C9H7AgN2 in #4 by r2SCAN+rVV10 -> calculated direct gap E_g^dir 3.08 eV
ordered Zr2In0.5Al0.5C in #187 by r²SCAN -> first-neighbor distance r(Zr–C) 2.29 Å, first-neighbor distance r(Zr–Al) 3.06 Å, first-neighbor distance r(Zr–In) 3.18 Å
CsNa2BN2 in #139 by WC -> average electron effective mass 0.36 mₑ
cubic HfO2(111) (distorted by relaxation) on top of cubic Pd(111) by r2SCAN+rVV10 (remark: it rests on a soft mode; this method missed its lab check) -> static ε_zz of the film (z along the normal) 37.7
P63/mmc MgMoN2(0001) on Pnma SrCaSi(101), fit 2 by r2SCAN+rVV10 with HSE06 band edges -> valence band lineup (MgMoN2 measured from SrCaSi) 0.0193 eV, conduction band lineup (MgMoN2 measured from SrCaSi) 0.457 eV
Ni6Zn5Ge in #71 by r²SCAN -> real part of the dielectric function at 633 nm -7.9, imaginary permittivity ε″ at 633 nm 14
YCo3Cu2 in #191 by r²SCAN (remark: metallic, and in good metals electrons carry most of the heat) -> B/G ratio 2.28, compressional wave velocity 5.12 km s⁻¹, transverse sound velocity 2.69 km s⁻¹, v_m 3.01 km s⁻¹, T_Debye 371 K, amorphous limit of the lattice thermal conductivity 1.0 W/m-K
CsNaNpCl6 in #163 by r2SCAN+rVV10 -> E above hull 41 meV atom⁻¹, cohesive energy 3.89 eV/atom, mass per unit volume 3.13 g/cm^3, E_form (SOC) -2.251 eV/atom
Sr3Fe2O5 in #71, (101) slab, half a layer of O termination above FeO, O and Sr, from the bulk band edges by r2SCAN+U -> surface ionisation energy 4.19 eV
InTiF4 in C2/c by r2SCAN+U -> n(F 2p) per atom summed over filled states 5.6, centre of gravity of the occupied F 2p states with respect to the top of the valence band -5.96 eV
Zr6GaBi in Pm-3 by r²SCAN -> total DOS at the Fermi energy calculated with SOC 0.87 per eV per atom
PrSn2 in #65, (151) slab by r2SCAN+rVV10 -> electron work function 3.57 eV